trigonal Al1 Ca4 Na1 O24 Sn3 Te4 [P312, #149] by r2SCAN+rVV10 -> total magnetic moment 0.00 μB/formula unit
rhombohedral F6 Na1 V1 [R-3, #148] by r2SCAN -> net magnetic moment 0.00 μB/formula unit
tetragonal Bi2 Hg1 Pb5 [I4/mmm, #139] by r2SCAN+rVV10 -> total magnetic moment 0.00 μB/formula unit
epsilon-bismuth sesquioxide by r2SCAN+rVV10 -> magnetic moment 0.00 μB per formula unit
monoclinic Mn1 Pb1 Sr2 Te4 [P2/m, #10] by DD-RSH-CAM (remark: another spin order may be lower) -> net magnetic moment 5.00 μB/formula unit
tetragonal Ni4 Pt1 [I4/m, #87] by LDA -> total spin moment per formula unit 2.90 μB
NaOH [Cm] by r2SCAN+rVV10 -> magnetic moment 0.00 μB/formula unit
hexagonal potassium chromite [P63/mmc, #194] by r2SCAN+U -> total spin moment 0.00 μB per formula unit
trigonal Ca1 S1 Te1 Zn1 [P3m1, #156] by r2SCAN -> total spin moment 0.00 μB per formula unit
defect pyrochlore sodium metatantalate by r2SCAN -> total spin moment 0.00 μB per formula unit
tetragonal As1 Cs2 F5 [I4mm, #107] by r2SCAN -> magnetic moment 0.00 μB/formula unit
monoclinic Cr1 F7 Hf1 [P21, #4] by PBE+U (remark: another spin order may be lower) -> net magnetic moment 3.00 μB per formula unit